β-OPPrZn | r²SCAN | max. phonon frequency 525 cm⁻¹ | highest long-wavelength LO phonon frequency ω$_{LO}$ 525 cm⁻¹ | ⟨ω$_{ph}$⟩ 231 cm⁻¹ | Debye temperature from the mean phonon frequency 442 K | widest gap in the phonon density of states 19 cm⁻¹ | zero-point energy 42.9 meV per atom
trigonal V$_8$W$_3$Zr (#156) | r²SCAN | average partial charge on zirconium by Bader partitioning 1.33 e | average partial charge on vanadium by Bader partitioning 0.13 e | average partial charge on tungsten by Bader partitioning -0.79 e
Mo3Rh2Ir3 (Immm) | r²SCAN | density of states at the Fermi energy 0.68 per eV per atom
amorphous Si:H (95 at.% Si and 5 at.% H, 2.196 g/cm3) | r²SCAN+rVV10 (remark: a learned potential made the glass) | modulus of elasticity 101.043 GPa | average bond distance 2.368 Å | per-atom formation energy 0.271 eV atom⁻¹ | hydrostatic pressure P -1.148 GPa
D022 NbNi$_3$ | r²SCAN | incompressibility 230 GPa
orthorhombic AlCoRuY$_2$ (#44) | r²SCAN | elastic constant C$_{44}$ 25.0 GPa | elastic constant C$_{55}$ 44.9 GPa | elastic constant C$_{66}$ 42.2 GPa
orthorhombic Pd$_2$V (#62), double counting: fixed, bands: pbesol, kelvin: 600 | PBEsol+DMFT at 600 K with a fixed double counting | percentage of magnetic-ion-derived states at the poorer edge of the DMFT gap E$_g$, reported as 0 if E$_g$ is zero or set by a wide band 0.00 %
Y6Bi3Sb2Se (C2/m) | r²SCAN+rVV10 | absorption cross section per unit volume of a small sphere in water from 400 to 700 nm 11 μm²/μm³ | absorption cross section per unit volume of a small sphere in water from 700 to 1350 nm 4.3 μm²/μm³